Cm₄NiRh₃ (space group Pmm2, orthorhombic) was studied in r2SCAN, where its electric field gradient Vzz at Ni equals 3.47 ×10²¹ V/m², its EFG asymmetry parameter η at the Ni site equals 0.12, its Ni NQCC (absolute value) equals 13.6 MHz and its position of the highest-frequency peak in the nickel NQR spectrum equals 6.81 MHz.
Within r2SCAN+rVV10, TlGdSe₄ (space group P4/nbm, tetragonal) is found to have an electric field gradient Vzz at Se of 52.7 ×10²¹ V/m² and an EFG asymmetry parameter η at the Se site of 0.05.